{"formula": "Sr2MnO3S", "sg": "#129", "xc": "r²SCAN", "magnitude of the S quadrupole coupling constant [MHz]": 15.1, "position of the highest-frequency peak in the sulfur NQR spectrum [MHz]": 7.56}
{"formula": "intermetallic SrZnAl", "sg": "#187", "xc": "r²SCAN", "magnitude of the Zn quadrupole coupling constant [MHz]": 30.6, "position of the highest-frequency peak in the zinc NQR spectrum [MHz]": 9.18, "principal EFG component V_zz at the Al site [×10²¹ V/m²]": 3.22, "η_Q(Al)": 0.00, "magnitude of the Al quadrupole coupling constant [MHz]": 11.4, "position of the highest-frequency peak in the aluminum NQR spectrum [MHz]": 3.42}
{"formula": "Rb3K2InBr6", "sg": "C2/m", "xc": "r2SCAN+rVV10", "magnitude of the In quadrupole coupling constant [MHz]": 9.71, "position of the highest-frequency peak in the indium NQR spectrum [MHz]": 1.58}
{"formula": "ullmannite nickel antimonide sulfide", "xc": "r²SCAN", "magnitude of the Sb quadrupole coupling constant [MHz]": 414, "position of the highest-frequency peak in the antimony NQR spectrum [MHz]": 124, "principal EFG component V_zz at the S site [×10²¹ V/m²]": 3.63, "η_Q(S)": 0.00, "magnitude of the S quadrupole coupling constant [MHz]": 6.10, "position of the highest-frequency peak in the sulfur NQR spectrum [MHz]": 3.05}
{"formula": "Zr6N (zirconium nitride)", "sg": "#162", "xc": "r²SCAN", "magnitude of the N quadrupole coupling constant [MHz]": 0.173, "position of the highest-frequency peak in the nitrogen NQR spectrum [MHz]": 0.130}
{"formula": "NdOBr", "sg": "P4/nmm", "xc": "r²SCAN", "magnitude of the Br quadrupole coupling constant [MHz]": 46.2, "position of the highest-frequency peak in the bromine NQR spectrum [MHz]": 23.1}
{"formula": "ZnInGaSe3S", "sg": "P1", "xc": "r2SCAN+rVV10", "magnitude of the In quadrupole coupling constant [MHz]": 18.4, "position of the highest-frequency peak in the indium NQR spectrum [MHz]": 2.93, "principal EFG component V_zz at the Ga site [×10²¹ V/m²]": 1.09, "η_Q(Ga)": 0.40, "magnitude of the Ga quadrupole coupling constant [MHz]": 4.49, "position of the highest-frequency peak in the gallium NQR spectrum [MHz]": 2.30}
{"formula": "intermetallic TiAuGa", "sg": "#194", "xc": "r²SCAN", "magnitude of the Ga quadrupole coupling constant [MHz]": 40.8, "position of the highest-frequency peak in the gallium NQR spectrum [MHz]": 20.4}
{"formula": "LiBiB2O5", "sg": "#15", "xc": "r²SCAN", "magnitude of the Bi quadrupole coupling constant [MHz]": 371, "position of the highest-frequency peak in the bismuth NQR spectrum [MHz]": 60.2, "principal EFG component V_zz at the B site [×10²¹ V/m²]": 3.11, "η_Q(B)": 0.25, "magnitude of the B quadrupole coupling constant [MHz]": 3.05, "position of the highest-frequency peak in the boron NQR spectrum [MHz]": 1.54}
{"formula": "BaAlPbH (barium aluminum lead hydride)", "sg": "#156", "xc": "r2SCAN+rVV10", "magnitude of the H quadrupole coupling constant [MHz]": 0.038, "position of the highest-frequency peak in the hydrogen NQR spectrum [MHz]": 0.028}
{"formula": "K2MgTe2", "sg": "Ibam", "xc": "r2SCAN+rVV10", "magnitude of the Mg quadrupole coupling constant [MHz]": 1.37, "position of the highest-frequency peak in the magnesium NQR spectrum [MHz]": 0.410, "principal EFG component V_zz at the Te site [×10²¹ V/m²]": -10.3, "η_Q(Te)": 0.36}
{"formula": "eriochalcite (CuCl2·2H2O)", "xc": "r2SCAN+U+rVV10", "magnitude of the O quadrupole coupling constant [MHz]": 10.4, "position of the highest-frequency peak in the oxygen NQR spectrum [MHz]": 3.01, "principal EFG component V_zz at the H site [×10²¹ V/m²]": 3.61, "η_Q(H)": 0.16, "magnitude of the H quadrupole coupling constant [MHz]": 0.249, "position of the highest-frequency peak in the hydrogen NQR spectrum [MHz]": 0.197}
{"formula": "Cs2BeI5", "sg": "Cm", "xc": "r2SCAN+rVV10", "magnitude of the Be quadrupole coupling constant [MHz]": 0.366, "position of the highest-frequency peak in the beryllium NQR spectrum [MHz]": 0.188}
{"formula": "Ti2IrZn2", "sg": "Cmmm", "xc": "r²SCAN", "magnitude of the Zn quadrupole coupling constant [MHz]": 24.4, "position of the highest-frequency peak in the zinc NQR spectrum [MHz]": 7.17}
{"formula": "intermetallic MgAu3Al", "sg": "#47", "xc": "r²SCAN", "magnitude of the Al quadrupole coupling constant [MHz]": 2.40, "position of the highest-frequency peak in the aluminum NQR spectrum [MHz]": 0.695}
{"formula": "C12H12CoN10O10S2", "sg": "#2", "xc": "r2SCAN+rVV10", "magnitude of the S quadrupole coupling constant [MHz]": 12.5, "position of the highest-frequency peak in the sulfur NQR spectrum [MHz]": 6.47}
{"formula": "intermetallic Nb2VRh9", "sg": "#123", "xc": "r²SCAN", "magnitude of the V quadrupole coupling constant [MHz]": 0.133, "position of the highest-frequency peak in the vanadium NQR spectrum [MHz]": 0.029}
{"formula": "intermetallic NiPd2AuAl4", "sg": "#166", "xc": "r²SCAN", "magnitude of the Pd quadrupole coupling constant [MHz]": 11.9, "position of the highest-frequency peak in the palladium NQR spectrum [MHz]": 3.57}
{"formula": "antiperovskite Cr3AsN", "xc": "r²SCAN", "magnitude of the N quadrupole coupling constant [MHz]": 0.103, "position of the highest-frequency peak in the nitrogen NQR spectrum [MHz]": 0.078}
{"formula": "SrZnOSe", "sg": "#186", "xc": "r²SCAN", "magnitude of the Zn quadrupole coupling constant [MHz]": 21.0, "position of the highest-frequency peak in the zinc NQR spectrum [MHz]": 6.30, "principal EFG component V_zz at the O site [×10²¹ V/m²]": 5.53, "η_Q(O)": 0.00, "magnitude of the O quadrupole coupling constant [MHz]": 3.42, "position of the highest-frequency peak in the oxygen NQR spectrum [MHz]": 1.03}
{"formula": "Rb2MnU3O11 (rubidium manganese uranium oxide)", "sg": "#167", "xc": "r2SCAN+U", "magnitude of the Mn quadrupole coupling constant [MHz]": 2.34, "position of the highest-frequency peak in the manganese NQR spectrum [MHz]": 0.702}
{"formula": "Rb2PtI4Br2", "sg": "I4/mmm", "xc": "r2SCAN+rVV10", "magnitude of the I quadrupole coupling constant [MHz]": 1342, "position of the highest-frequency peak in the iodine NQR spectrum [MHz]": 403, "principal EFG component V_zz at the Br site [×10²¹ V/m²]": 56.2, "η_Q(Br)": 0.00, "magnitude of the Br quadrupole coupling constant [MHz]": 420, "position of the highest-frequency peak in the bromine NQR spectrum [MHz]": 210}
{"formula": "KCu3O2(AsO4)2", "sg": "#12", "xc": "r²SCAN", "magnitude of the As quadrupole coupling constant [MHz]": 61.8, "position of the highest-frequency peak in the arsenic NQR spectrum [MHz]": 34.5}
{"formula": "Cu2MnSnTe2S2", "sg": "#5", "xc": "r²SCAN", "magnitude of the Mn quadrupole coupling constant [MHz]": 23.7, "position of the highest-frequency peak in the manganese NQR spectrum [MHz]": 6.61, "principal EFG component V_zz at the Sn site [×10²¹ V/m²]": -4.58, "η_Q(Sn)": 0.52, "principal EFG component V_zz at the Te site [×10²¹ V/m²]": 45.1, "η_Q(Te)": 0.03}